- Cs3Se2S (P-62m): r²SCAN+rVV10 density 3.91 g/cc, energy relative to competing phases 21 meV per atom, cohesive energy of the solid 2.95 eV/atom
- ordered W0.5Mo0.5O3 (Amm2), isolated sheet, 3L: rev-vdW-DF2 cleavage energy Ecl 0.30 J m-2
- WGeSi (010) (Cm), slab thickness = 9.2 Å: DFT-LDA work function φ 4.66 eV
- wurtzite beryllium telluride (P63mc): GGA-PBEsol volume per atom 22.0 Å3/atom
- Cu2ZrCl6 (P-3): the Bethe-Salpeter equation (on r²SCAN's bands) BSE binding energy of the lowest singlet exciton 0.842 eV, energy offset ΔE of the lowest optically bright exciton from the lowest singlet state 0.000 meV, total oscillator strength per unit volume of the lowest-energy bright exciton 0.89 per nm³, E(S1) − E(T1) 39.9 meV
- LuAgF4 (Cm): HSE06 hybrid DFT enthalpy of formation -3.18 eV/atom
- HP3-silicon(IV) sulfide: GGA-PBEsol wavenumber of the lowest-lying optical phonon at the Brillouin zone centre (negative if imaginary) 115.2 cm-1, lattice thermal conductivity at room temperature, averaged over x, y and z 10.20 W/m-K, κph(300 K) perpendicular to the c axis 9.255 W/m-K, κL,c(300 K) 12.10 W/m-K, κl,avg (300 K, no isotope scattering) 10.36 W/m-K
- TaVC (P3m1): PET-OMat-S (machine-learned potential) B0 221 GPa
- LiCoPdF6 (P-31c): r2SCAN meta-GGA maximum on-site magnetic moment 1.39 Bohr magnetons, net magnetization 0.00 T, energy change from FM to the most stable non-FM ordering -135 meV per magnetic atom
- half-Heusler MgCuBi: GGA-PBEsol lattice parameter a 6.335 Å, density 7.756 g/cc, mean distance to the closest neighbouring atom 2.743 Å, minimum atomic pair distance r_min 2.743 Å [experimental value: a = 6.26 Å]
- TiHfCAs (P4/mmm): r2SCAN meta-GGA wavenumber of the lowest-lying optical phonon at the Brillouin zone centre (negative if imaginary) -175.2 cm-1
- CdI2-type germanium(II) iodide: r2SCAN meta-GGA high-frequency dielectric constant 7.35